{"compound": "PdAl₄Si", "space_group": "R3̄m", "method": "HSE03", "calculated band gap [eV]": 0.00}